Simulation summary

crystal  symmetry  method  result
SiS2  C2  r2SCAN+rVV10  volume of the unit cell (24 atoms) 608.4 Å³; volume per atom 25.35 Å³
InMg2N  P6_3/mmc, No. 194  r²SCAN  cell volume 135.4 Å³; number of atoms in the cell 8
Cd2AsBr  P3m1, No. 156  PBEsol  unit cell volume (Z = 1) 121.2 Å³
RaAl2(CO3)2(OH)4·3H2O  P-1  r2SCAN+rVV10  cell volume 502.3 Å³; number of formula units Z 2
USrI6  C2/c, No. 15  r2SCAN+rVV10  unit cell volume (Z = 4) 1471 Å³
Tl3ICl2  P4/mmm, No. 123  r2SCAN+rVV10  unit cell volume (Z = 1) 181.8 Å³; volume per atom 30.30 Å³
Li2GeI4  R-3m, No. 166  r2SCAN+rVV10  conventional cell volume (hexagonal axes, 21 atoms) 701.2 Å³
InNiTi2  P4/mmm, No. 123  r²SCAN  unit cell volume 64.96 Å³; number of formula units Z 1; volume per atom 16.24 Å³
CuLaTe  P4/nmm, No. 129  PET-OMat-S (machine-learned potential)  conventional cell volume (6 atoms) 165.5 Å³
AlB5As6  Pm, No. 6  GFN1-xTB (tight binding)  unit cell volume 172.7 Å³; number of formula units Z 1
Ni2OF2  P4_2/nmc, No. 137  PBE+U  cell volume V 349.0 Å³; number of atoms in the cell 20
orthorhombic tridymite (SiO2)  C222_1, No. 20  PBE  cell volume 376.7 Å³; number of formula units Z 8
post-perovskite Fe2O3  -  r²SCAN  cell volume 191.9 Å³; number of atoms in the cell 20
Ag2MgI4  I-42m, No. 121  PBEsol+D3(BJ)  volume of the conventional unit cell (14 atoms) 469.7 Å³
B1-MoN  -  HSE03  volume of the unit cell (8 atoms) 78.93 Å³
CaSrCs2Br6  Fm-3m, No. 225  PET-MAD-S 1.6 (machine-learned potential)  unit cell volume 1586 Å³; number of atoms in the cell 40